DFT results

With r²SCAN+U+rVV10, we obtain for Cs3V2Br9 (P63/mmc) (remark: the magnetic order is undecided) a maximum atomic magnetic moment μ_max of 1.82 Bohr magnetons, a J_s of 0.10 T and an energy of the lowest non-ferromagnetic order relative to the ferromagnetic state of 0.0 meV per magnetic atom.